We ran DFT-r2SCAN on trigonal CuF [P3121, no. 152] and found that its density is 5.64 g/cm3 and its cohesive energy of the solid is 3.52 eV/atom.
We ran PET-OMat-S (machine-learned potential) on tetragonal CoPdCu2N [P4/mmm, no. 123] (ε_biax = -1.5% in the (001) plane) and found that its mean atomic volume is 11.2 Å³/atom.
We ran DFT-r2SCAN on monoclinic Cs2Rb3OsO6 [C2/m, no. 12] and found that its net magnetization is 0.08 μ_B/atom.
We ran r2SCAN+rVV10 on the (2-1-11) surface of Nd2ScInO6 [P31m] (remark: may be polar) and found that its surface energy per unit area is 1.52 J m-2.